Within r2SCAN+rVV10, FeCH3PO3·H2O (P21) is found to have a mean electron mass of 42.00 m_e.
Within DFT (r2SCAN), GaAl2LuN4 (Cmmm) is found to have a mean electron mass of 0.37 m_e.
C9H4Cl6O4 (P21) was studied in r2SCAN+rVV10, where its mean electron mass equals 22.00 m_e.
Ca2TeF2 (I4/mmm) was studied in DFT-PBEsol, where its mean electron mass equals 1.15 m_e.
Be2Br3Cl (Cm) was studied in r2SCAN+rVV10, where its mean electron mass equals 0.57 m_e.
Within DFT (r2SCAN), Bi2SmLi3S6 (C2/m) is found to have a mean electron mass of 0.57 m_e.
Within r2SCAN+rVV10, NH4Sm(C2O4)(SO4)·H2O (P21/c) is found to have a mean electron mass of 4.10 m_e.
AlGa4P2Sb3 (Cm) was studied in HSE12s, where its mean electron mass equals 0.22 m_e.
Within optB88-vdW, C5H4N2O3Se2 (P-1) is found to have a mean electron mass of 2.91 m_e.
Within r2SCAN+rVV10, Rb2SiSe2S (C2/m) is found to have a mean electron mass of 0.98 m_e.
BiZnMg3CsAs2 (Pmm2) was studied in TPSS (remark: doubtful), where its mean electron mass equals 0.34 m_e.
Within r2SCAN+rVV10, SnCdAg2Se3S (Cm) is found to have a mean electron mass of 0.08 m_e.
PbCuCmSe3 (Cmcm) was studied in r2SCAN+rVV10, where its mean electron mass equals 0.71 m_e.
Within r2SCAN+rVV10, BiSc3SeTe5 (Cm) (remark: doubtful) is found to have a mean electron mass of 0.68 m_e.
Within DFT (r2SCAN), LaAcCrN4 (P21/m) is found to have a mean electron mass of 1.60 m_e.
Within BEEF-vdW, Ga2CdZnCu2S6 (P1) (+2.4% biaxial strain in the (001) plane, other dimensions held) is found to have a mean electron mass of 0.12 m_e.
Within DFT (r2SCAN), EuLi2GeSeS3 (Cm) is found to have a mean electron mass of 0.48 m_e.
C18H16N2S3 (C2/c) was studied in r2SCAN+rVV10, where its mean electron mass equals 6.10 m_e.
Within DFT-PBEsol, AlB4P4Sb (I-4) is found to have a mean electron mass of 0.34 m_e.
Within DFT (r2SCAN), ZnTlLiS2 (I-4m2) is found to have a mean electron mass of 0.31 m_e.
Within r2SCAN+rVV10, Bi4Mg2ThBa2 (C2/m) is found to have a mean electron mass of 0.28 m_e.
TaNiF6 (C2/m) was studied in r2SCAN+rVV10 (remark: doubtful: the gap is so narrow that the bands may be inverted), where its mean electron mass equals 2.74 m_e.
Within r2SCAN+rVV10, CuUCl6 (Cm) is found to have a mean electron mass of 34.00 m_e.
Cu2AgPS4 (I-42m) was studied in DFT (r2SCAN), where its mean electron mass equals 0.27 m_e.